Calculated properties

r2SCAN+rVV10 run on amorphous Si51Ca39B10 oxynitride with 18% N (remark: a learned potential made the glass) finished: harmonic phonon specific heat at 100 K = 0.283 J/(g K), harmonic phonon specific heat at 150 K = 0.437 J/(g K), harmonic phonon specific heat at 200 K = 0.559 J/(g K), harmonic phonon specific heat at 250 K = 0.657 J/(g K), harmonic phonon specific heat at room temperature = 0.736 J/(g K), harmonic phonon specific heat at 400 K = 0.852 J/(g K)
HSE06 run on amorphous SiO₂-Y₂O₃-SrO-TiO₂ (molar ratio 45.5:19.8:24:10.8) (remark: a learned potential made the glass) finished: theoretical band gap (tail states included) = 4.878 eV
r2SCAN run on CrCoP₂ in P2₁/m finished: DOS at the Fermi level = 0.54 per eV per atom
vdW-DF3-opt2 run on ZrTaSeTe₃ in P3m1, +1% biaxial strain in the (0001) plane finished: atomic volume = 27.3 Å³/atom
r2SCAN+rVV10 with HSE06 band edges run on cubic NaF(100)/cubic TiPtSn(100) interface finished: Ev(NaF) - Ev(TiPtSn) = -4.45 eV, Ec(NaF) - Ec(TiPtSn) = 3.18 eV
r2SCAN run on Ta₄Zn₃(0001) surface in P6/mmm, 3 Zn termination above Ta and, on the other side, Ta termination above 2 Ta finished: surface energy averaged over both terminations = 2.48 J/m2, mean surface stress (fxx + fyy)/2 (tension positive) = 2.5 N/m
r2SCAN run on NbPd2Pt4 in C2/m finished: Drude plasma frequency = 3.56 eV, RMS Fermi velocity = 3.05 ×10⁵ m/s, resistivity–mean free path product (ρλ) = 13.3 ×10⁻¹⁶ Ω m², smallest intraband plasma frequency = 3.00 eV, largest principal value of ωp = 3.87 eV, ρλ along the most favorable axis = 11.7 ×10⁻¹⁶ Ω m²
r2SCAN run on calcium magnesium silicide in P-62m finished: energy above hull (E_hull) = 13 meV per atom, cohesive energy Ec = 3.31 eV/atom, ρ = 2.26 g/cm³
r2SCAN+rVV10 run on RbCmTe₄ in P4/nbm finished: main component Vzz of the EFG tensor at Rb = -1.72 ×10²¹ V/m², η of the EFG at Rb = 0.00, size of the Rb NMR quadrupolar coupling CQ = 5.56 MHz, maximum rubidium nuclear quadrupole resonance (NQR) frequency = 2.78 MHz, main component Vzz of the EFG tensor at Te = 72.1 ×10²¹ V/m², η of the EFG at Te = 0.19
r2SCAN+U run on CaLaFeTiO₆ in Pc, at 300 K finished: cubic-to-harmonic force ratio in percent at classical thermal displacements = 14, percentage contribution of four-phonon processes to the scattering of heat-carrying phonons = 6, wave-like tunneling share of κL in percent = 20
r2SCAN run on RhPd₂Ga₈ in C2/m finished: ħω_p (intraband, unscreened) = 5.14 eV, unscreened plasma energy (minimum over polarisation directions) = 4.13 eV, lowest plasmon energy ħω_pl = 14.94 eV, −ε′/ε″ (633 nm) = 0.31, solar absorptivity of the opaque material = 35 %, visible light transmittance of a 10 nm film = 21 %
r2SCAN+U+rVV10 run on Ca₂PbVCl₈ in P2/m finished: energy above hull (E_hull) = 49 meV per atom, ρ = 3.23 g/cm³, spin-orbit-corrected formation energy per atom = -2.044 eV/atom
r2SCAN run on Zr₂Ni₂GaBi in I-42d finished: energy above hull (E_hull) = 0.0 meV per atom, cohesive energy Ec = 4.92 eV/atom, ρ = 8.61 g/cm³, spin-orbit-corrected formation energy per atom = -0.601 eV/atom
r2SCAN run on LuRu₃O₉ in P2₁/m finished: shortest Ru–O distance = 1.82 angstrom, shortest Lu–O distance = 2.22 angstrom
PBEsol run on Al₃AsSb₂ in I-4m2 finished: formation energy from the elements = -0.19 eV/atom
r2SCAN+U run on Cs₂NpBr₄Cl₂ in C2/m finished: size of the Br NMR quadrupolar coupling CQ = 83.0 MHz, maximum bromine nuclear quadrupole resonance (NQR) frequency = 42.1 MHz, main component Vzz of the EFG tensor at Cl = 4.67 ×10²¹ V/m², η of the EFG at Cl = 0.32, size of the Cl NMR quadrupolar coupling CQ = 9.22 MHz, maximum chlorine nuclear quadrupole resonance (NQR) frequency = 4.69 MHz